| Formula | Space group | System | Functional | Result |
|---|---|---|---|---|
| holmium rhodium germanide HoRh₂Ge₂ | I4/mmm | (001) face, half a plane of Ho termination above Ge | r2SCAN | out-of-plane displacement of outer holmium atoms (positive away from the slab centre) -0.60 Å |
| RaFe₂(PO₄)₂ | P1̄ | - | r2SCAN+U | convex hull distance ΔE_hull 0.0 meV per atom; ρ 5.23 g/cc; formation enthalpy with spin-orbit coupling -2.518 eV/atom |
| Sc₅ZnGa₄ intermetallic | P4/mmm | - | r2SCAN | 3d-projected local density of states at the Fermi level per eV per scandium atom 0.74; 3d-projected local density of states at the Fermi level per eV per zinc atom 0.018; 4s-projected local density of states at the Fermi level per eV per gallium atom 0.025; 4p-projected local density of states at the Fermi level per eV per gallium atom 0.14 |
| TlAgPuBr5 | C2/c | - | r2SCAN+U | Pu 5f orbital occupancy per atom 5.3; DOS-weighted average of E − E_VBM over occupied Pu 5f states -0.65 eV; Br 4p orbital occupancy per atom 5.4; DOS-weighted average of E − E_VBM over occupied Br 4p states -2.12 eV |